Calculated properties

Within DFT-LDA, AlB2-type niobium diboride [P6/mmm] is found to have a cell volume V of 26.62 Å³, a number of formula units Z of 1 and a volume per atom of 8.875 Å³.